Computed values

| Compound | Symmetry | Case | Functional | Remark | Voltage for inserting one aluminum atom [V] | Volume change on inserting one Al atom [Å³] |
|---|---|---|---|---|---|---|
| Sc5Si3 | P63/mcm | interstitial Al | r2SCAN meta-GGA | with one Si atom pushed out of its site | -0.41 | 20.9 |